Q: What does DFT (r2SCAN) give for La2Rh4CuP3 (P-4m2, No. 115)?
A: The shear modulus is 59.4 GPa, the Young modulus is 159 GPa, the ν is 0.34, the mass per unit volume is 8.31 g/cm3, the K is 161 GPa and the universal anisotropy index A^U is 0.15.

Q: What does r2SCAN+rVV10 give for Ba2ZnZrS5 (Cmc21, No. 36)?
A: The ΔHf is -1.95 eV/atom.

Task: estimate the a dielectric-dependent hybrid+SOC result for the β-AlGaO3–β-(AlxIn1−x)2O3 (x = 0.75) heterointerface, pseudomorphic on β-AlGaO3(010) (remark: this method failed a lab check: barrier for holes).
Answer: VBO (first layer − the second layer) 0.237 eV

Task: estimate the DFT (r2SCAN) result for BaIr2Ga2 (I4/mmm).
Answer: real part ε1 of the complex permittivity for 633 nm light 3.6 and imaginary part of the relative permittivity at 633 nm 20

Q: What does HSE06+SOC give for holes in Bi4GeTe6S (P-3m1)?
A: The thermoelectric power at 900 K and a carrier density of 1e+20 cm⁻³ is 154 uV/K and the thermoelectric power at 900 K and a carrier density of 1e+21 cm⁻³ is 78 uV/K.

Task: estimate the DFT (r2SCAN) result for WAl5 (P6322, No. 182).
Answer: 450 nm reflectance 55 %, 550 nm reflectance 56 %, 633 nm reflectance 54 % and 650 nm reflectance 54 %

Q: What does DFT (r2SCAN) give for baddeleyite-type niobium oxynitride (P21/c, No. 14)?
A: The elastic constant C46 is -3.4 GPa.

Task: estimate the optPBE-vdW result for La2Ta2C3 (C2/m, No. 12).
Answer: volume 17.8 Å3/atom